Formula	Functional	Remark	VBM of HgI2 relative to antimonene [eV]
antimonene/HgI2 vdW heterojunction	r²SCAN+rVV10 with HSE06 band edges	this method failed a lab check: barrier for holes	-1.46